Q: What does PBEsol give for MoTaNbC<sub>3</sub> (P-3m1)?
A: The incompressibility is 340 GPa.